[the study of a defect in HSE06 (with r²SCAN's lattice and size correction)] Ba3W2O9 in R-3c, Cl on O's site: donor ionisation energy E_C − E_D calculated with HSE06 = 1.59 eV, E_A − E_VBM of the defect (HSE06) = 3.91 eV, distance of the deepest charge transition level from the closer band edge, calculated with HSE06 = 1.59 eV
[the study of a defect in HSE06 (with r²SCAN+rVV10's lattice and size correction)] trigonal In4S3Cl3 in P-31m, S monovacancy: donor ionisation energy E_C − E_D calculated with HSE06 = 1.90 eV, E_A − E_VBM of the defect (HSE06) = 2.28 eV, HSE06 energy separation between the deepest sulfur vacancy level and the nearer band edge = 0.58 eV
[the study of a defect in HSE06 (with r²SCAN's lattice and size correction)] AlSb in F-43m, interstitial H: donor ionisation energy E_C − E_D calculated with HSE06 = 1.00 eV, E_A − E_VBM of the defect (HSE06) = 0.77 eV, distance of the deepest charge transition level from the closer band edge, calculated with HSE06 = 0.77 eV, formation energy of interstitial H⁺ at the valence band maximum (HSE06, relative to H2 gas) = 1.24 eV